PdIrTe3 [Cmc21] | DFT (r2SCAN) (remark: metallic, and in good metals electrons carry most of the heat) | B/G 2.85 | longitudinal speed of sound 4.00 km/s | transverse sound velocity 1.96 km/s | average sound velocity 2.20 km/s | Debye temperature 229 K | κph,min 0.54 W m⁻¹ K⁻¹
KBiGeS3 [#11] | r²SCAN + spin-orbit coupling | SOC-induced valence-band spin splitting 0.00 meV | linear-in-k valence-band spin-splitting parameter 0.00 eV Å | energy separation of the spin-split conduction bands 0.00 meV | spin-splitting strength α in the conduction band 0.00 eV Å
Fe3Al2Sn4 [#63] | DFT (r2SCAN) | density 7.22 g/cm³ | energy relative to competing phases 344 meV/atom | crystal binding energy relative to isolated atoms 3.59 eV per atom | electronic density of states at the Fermi level N(EF) 0.32 per eV per atom
CH8BeF4LiNO [#14] | r²SCAN+rVV10 | K0 21 GPa
Zr3Te(110)/magnesium orthogermanate (110) interface | r²SCAN+rVV10 | smallest cross-interface atomic separation 2.13 Å | interfacial dipole -0.61 eV
CeU4O10 [R-3m] | r²SCAN+U | magnetic moment at the Ce site 0.61 μ_B
Ca2CrO4 [#33] | r²SCAN+U | separation of the two highest valence bands in the VBM spin channel 0.00 eV
V6RuMo [#123] | PET-OMAD-S (machine-learned potential) | lowest optical phonon frequency at Γ (imaginary shown as negative) 153.6 cm-1